Computed values

[HSE03] spinel FeCr2O4: magnetic moment = 2.00 μB per formula unit
[DFT (PBEsol)] FePd (No. 70) (remark: another spin order may be lower): magnetic moment = 3.25 μB per formula unit